1. BaSrTa4O12 in P2/m: r2SCAN meta-GGA volume of the unit cell 244.7 Å³, number of formula units Z 1
2. NbTaB2 in Pmc21: HSE06 hybrid DFT unit-cell volume 89.92 Å³, number of formula units Z 2
3. SiSn in P-6m2: PET-OMat-S (machine-learned potential) conventional cell volume 111.7 Å³, number of atoms in the cell 4
4. CoAg2Cu3 in P-3m1: PET-OMat-S (machine-learned potential) unit cell volume (6 atoms) 82.92 Å³, volume per atom 13.82 Å³
5. LaPtI in P-3m1: r2SCAN+rVV10 unit cell volume 194.3 Å³, number of atoms in the cell 6
6. YZrSb in I4/mmm: DFT (PBEsol) unit cell volume (12 atoms) 292.3 Å³
7. ScCo2Ag in P4/mmm: PET-OMat-S (machine-learned potential) volume of the conventional unit cell 58.17 Å³, number of formula units Z 1, volume per atom 14.54 Å³
8. TlRuCrO6 in P-31c: SevenNet-0 (machine-learned potential) unit-cell volume 220.5 Å³, number of formula units Z 2
9. tantalum phosphide (TaP) in P63/mmc: DFT (PBE) cell volume 63.34 Å³, number of formula units Z 2
10. Cr2CO in P-6m2: DFT (PBE) (remark: doubtful) unit cell volume (Z = 1) 34.04 Å³
11. AuRh2Te4 in C2/m: r2SCAN meta-GGA unit cell volume 340.5 Å³, number of formula units Z 2
12. Fe7Sn8 in P2/m: r2SCAN meta-GGA unit cell volume 276.4 Å³, number of atoms in the cell 15, volume per atom 18.43 Å³
13. Ba7Gd3Y3PtTe12 in R3: r2SCAN meta-GGA volume of the conventional unit cell (hexagonal axes, Z = 3) 2955 Å³
14. Zn8S5Se2Te in P3m1: DFT (PBEsol) volume of the unit cell (16 atoms) 336.4 Å³
15. Co3F10 in P1: r2SCAN+U cell volume V 312.5 Å³, number of atoms in the cell 26, volume per atom 12.02 Å³
16. YInGaAs3 in C2/m: DFT (PBEsol) cell volume V (Z = 4) 527.2 Å³
17. K2Sn3Cl8 in C2/m: r2SCAN+rVV10 volume of the unit cell (Z = 2) 815.4 Å³
18. ZnCd3O4 in Pmmm: HSE06 hybrid DFT cell volume V 98.06 Å³, number of formula units Z 1
19. MgZrPdZn in F-43m: PET-OMat-S (machine-learned potential) unit cell volume (Z = 4) 281.7 Å³
20. Zr3Nb2Sn2Si in Cmcm: r2SCAN meta-GGA conventional cell volume (Z = 4) 650.6 Å³, volume per atom 20.33 Å³
21. ZrTiZnN in P2/m: r2SCAN meta-GGA unit cell volume (8 atoms) 117.3 Å³, volume per atom 14.66 Å³
22. beta-thorium disilicide: DFT (PBEsol) cell volume V 59.67 Å³, number of atoms in the cell 3, volume per atom 19.89 Å³
23. FeCoSi4 in R-3m: PET-OMat-S (machine-learned potential) cell volume V (hexagonal axes) 233.9 Å³, number of formula units Z 3, volume per atom 12.99 Å³
24. Y4IrInGe4 in C2/m: r2SCAN meta-GGA unit cell volume 858.8 Å³, number of formula units Z 4
25. CuPtBiS3 in P212121: PET-OMat-S (machine-learned potential) cell volume (24 atoms) 496.3 Å³
26. Hf4Zr2TiCrN4 in Imm2: PET-OMat-S (machine-learned potential) conventional cell volume 349.5 Å³, number of atoms in the cell 24
27. Sr4SbBiO in I4mm: mBEEF conventional cell volume 446.5 Å³, number of formula units Z 2
28. As2GaAlN4 in P3m1: SevenNet-l3i5 (machine-learned potential) (remark: doubtful: it relaxed to a cell whose proportions differ from the given one's by over 8%) unit cell volume 105.9 Å³, number of formula units Z 1
29. rock-salt NaBr in Fm-3m: DFT (PBEsol) unit-cell volume 207.0 Å³, number of formula units Z 4
30. NaLaO2 in I41/amd: r2SCAN meta-GGA unit cell volume (Z = 4) 263.0 Å³
31. hafnium titanate (HfTiO4) in P21/m: MACE-MPA-0 (machine-learned potential) unit-cell volume 132.7 Å³, number of atoms in the cell 12, volume per atom 11.06 Å³
32. fcc cobalt: r2SCAN+rVV10 cell volume V 42.90 Å³, number of atoms in the cell 4